First-principles data

Within DFT-r2SCAN, hexagonal YCaNaF$_6$ (No. 174) is found to have a volume of the conventional unit cell of 108.6 Å³ and a number of formula units Z of 1.

Within r²SCANh, triclinic MnKS$_2$ (No. 2) is found to have a volume of the conventional unit cell (24 atoms) of 625.2 Å³.

Within r²SCAN+rVV10, rhombohedral La$_2$CaTe$_4$ (No. 166) is found to have a volume of the conventional unit cell (hexagonal axes, Z = 3) of 787.1 Å³ and a volume per atom of 37.48 Å³.

Al4InGaP4As2 (Cm) was studied in DFT-r2SCAN, where its volume of the conventional unit cell equals 528.8 Å³ and its number of formula units Z equals 2.